Cd₂Pt₃O₈ (No. 12) | r2SCAN+U | four-phonon scattering fraction for heat-carrying modes at 300 K from the Boltzmann transport equation with r2SCAN+U 5.7 %